Computed values

| formula | space group | case | theory | remark | κph,b (300 K, MLIP + BTE) [W/m-K] | lattice thermal conductivity κL in the c direction at room temperature from the phonon BTE with a machine learning interatomic potential [W/m-K] |
|---|---|---|---|---|---|---|
| Ti₂Ni | Fd-3m, cubic | temperature: 300 | Boltzmann equation in PET-OMat, on a structure that the potential relaxed and DFT didn't | without scattering by electrons or spins; metallic, and in good metals electrons carry most of the heat; the lattice part leaves out scattering by electrons, so may be too high | 2.01 | 2.01 |